First-principles data

Calculations on Ca$_{2}$CuGe$_{2}$Si [Fmmm] with r2SCAN yield a convex hull distance ΔE$_{hull}$ of 3 meV atom⁻¹, an E$_{coh}$ per atom of 4.00 eV/atom, a DOS at E$_{F}$ of 0.16 per eV per atom, a bare electronic specific heat coefficient γ of 2.28 mJ/(mol K²) and a theoretical density of 4.18 g/cm3.
With r2SCAN, we obtain for La$_{2}$NSe [R$\bar{3}$m] a convex hull distance ΔE$_{hull}$ of 16 meV atom⁻¹, an E$_{coh}$ per atom of 5.68 eV/atom, a DOS at E$_{F}$ of 0.45 per eV per atom, a bare electronic specific heat coefficient γ of 4.24 mJ/(mol K²) and a theoretical density of 6.67 g/cm3.